SrV3O7 (space group Pmmn) was studied in DFT (r2SCAN), where its volume of the conventional unit cell (Z = 2) equals 297.7 Å³.
MgPb4SnSe4S2 (space group P2/m) was studied in DFT-LDA, where its cell volume (Z = 1) equals 308.0 Å³ and its volume per atom equals 25.67 Å³.
Co5NiCu (space group I4mm) was studied in DFT (r2SCAN), where its conventional cell volume (14 atoms) equals 152.7 Å³.
Within r2SCAN+rVV10, MoO3·H2O (space group Cc) is found to have a cell volume of 300.4 Å³ and a number of formula units Z of 4.
BaPoF4 (space group I4/mcm) was studied in DFT (r2SCAN), where its cell volume equals 477.4 Å³ and its number of formula units Z equals 4.
BaSeS (space group Cmcm) was studied in rev-vdW-DF2, where its unit cell volume equals 359.9 Å³, its number of formula units Z equals 4 and its volume per atom equals 29.99 Å³.
Ba2SrH3O3Br3 (space group R3) was studied in DFT (PBEsol), where its cell volume (hexagonal axes, 36 atoms) equals 735.4 Å³.
LiTiOF3 (space group P1) was studied in DFT (r2SCAN), where its unit cell volume (24 atoms) equals 312.2 Å³.
Within MS-B86bl, Ga3Sn (space group Pm-3m) is found to have a unit cell volume of 82.80 Å³ and a number of atoms in the cell of 4.
TaRuGe (space group Pnma) was studied in DFT (r2SCAN), where its volume of the conventional unit cell (12 atoms) equals 183.8 Å³ and its volume per atom equals 15.31 Å³.
In3GaAl2N6 (space group P3m1) was studied in DFT (PBEsol), where its unit cell volume (12 atoms) equals 156.9 Å³.
La3PSeS (space group C2) was studied in HSEsol, where its unit cell volume (Z = 2) equals 315.2 Å³.
Within DFT (r2SCAN), CsZn4P2As (space group P4/mmm) is found to have a cell volume of 176.8 Å³, a number of formula units Z of 1 and a volume per atom of 22.10 Å³.
Within SevenNet-l3i5 (machine-learned potential), Sc2Ti2PSb (space group I4mm) is found to have a conventional cell volume of 230.0 Å³ and a number of atoms in the cell of 12.
Within DFT (PBEsol), Ti2PdAg (space group P4/mmm) is found to have a unit cell volume of 62.47 Å³ and a number of formula units Z of 1.
monoclinic Y2MoO6 was studied in r2SCAN+U, where its volume of the unit cell equals 917.3 Å³, its number of atoms in the cell equals 72 and its volume per atom equals 12.74 Å³.
Within DFT (r2SCAN), LiAl3B2O8 (space group P21/c) is found to have a unit-cell volume (28 atoms) of 218.7 Å³.
Sr3P2 (space group I-42d) was studied in DFT (r2SCAN), where its conventional cell volume equals 2439 Å³ and its number of atoms in the cell equals 80.
KCdP (space group P-6m2) was studied in PBEsol+D3(BJ), where its unit cell volume equals 77.61 Å³, its number of formula units Z equals 1 and its volume per atom equals 25.87 Å³.
Within r2SCAN+U, In3VO6 (space group R-3) is found to have a cell volume (hexagonal axes, 60 atoms) of 744.0 Å³.
ScIn8 (space group I4/mmm) was studied in DFT (r2SCAN), where its conventional cell volume equals 446.2 Å³ and its number of atoms in the cell equals 18.
Cu2HgSnS2TeSe (space group Cm) was studied in DFT (PBEsol), where its conventional cell volume (Z = 2) equals 378.4 Å³ and its volume per atom equals 23.65 Å³.
K5AgPb3I12 (space group Pm) was studied in HSEsol, where its unit-cell volume equals 1013 Å³ and its number of formula units Z equals 1.
Within EAM (force field), TaFeNi2 (space group P4/mmm) is found to have a conventional cell volume (Z = 1) of 48.12 Å³.